Crystal, Space group, Case, Theory, Remark, Result
cubic cobalt metal (Co), "P4132, no. 213", 300 K, r2SCAN meta-GGA, -, third-order anharmonic force in classically sampled thermal configurations as a percent of the harmonic force 16; 100 × τ_4ph⁻¹/τ_total⁻¹ for heat-carrying modes 26; percentage contribution of tunneling to thermal conductivity 51
orthorhombic Sn5Si3, "Amm2, no. 38", -, DFT (PBEsol), -, mean atomic volume 28.7 Å^3/atom
orthorhombic Zr2Be2Tl, "Cmmm, no. 65", -, r2SCAN meta-GGA, -, formation energy from the elements -0.27 eV/atom
orthorhombic InGa2AlSb4, "Fmm2, no. 42", -, rSCAN, doubtful: it includes the strain energy of another functional's geometry, energy difference ΔE with respect to the I-4 ordered configuration 1.964 meV/atom
SrAu2F8, I-4, -, r2SCAN meta-GGA, without LO-TO splitting, highest optical phonon frequency at Γ 628 1/cm
triclinic C14H26PdO6, "P-1, no. 2", -, HSE06 hybrid DFT, -, computed VBM–CBM gap 4.06 eV
orthorhombic Cu3VO6, "Cmc21, no. 36", -, r2SCAN meta-GGA, -, Néel transition temperature 23 K; mean-field ordering temperature 40 K; paramagnetic Curie temperature θp 14 K; bandwidth of the spin-wave dispersion 40 meV; maximum spin wave speed c_max 6.4 km s⁻¹; spin-wave velocity along the slowest direction 3.3 km s⁻¹
orthorhombic CeRuB2, "Pnma, no. 62", -, r2SCAN meta-GGA, -, average Bader volume per Ce atom 17.2 Å3; average Bader volume per Ru atom 16.2 Å3; average Bader volume per B atom 8.9 Å3
triclinic Cu4In3AlSe8, "P1, no. 1", -, r2SCAN meta-GGA, -, "largest thickness-shear coupling k² 0.3 %; highest e31,f under substrate clamping 0.13 C/m²; max. energy harvesting FoM 0.15 GPa"
rhombohedral zinc(II) oxide (ZnO), "R3m, no. 160", -, r2SCAN meta-GGA, -, "u_rms,∥c(Zn, 298 K) 0.090 Å; u_rms,⊥c(Zn, 298 K) 0.088 Å; u_rms,∥c(O, 298 K) 0.087 Å; u_rms,⊥c(O, 298 K) 0.085 Å"
D019 Fe3Sn, P63/mmc, -, HSE12, -, computed VBM–CBM gap 0.00 eV
BaAg5In, I-4m2, -, r2SCAN meta-GGA, -, single-crystal elastic constant C11 97.8 GPa; single-crystal elastic constant C12 54.6 GPa; single-crystal elastic constant C13 41.1 GPa; single-crystal elastic constant C33 112 GPa; single-crystal elastic constant C44 16.1 GPa; single-crystal elastic constant C66 15.5 GPa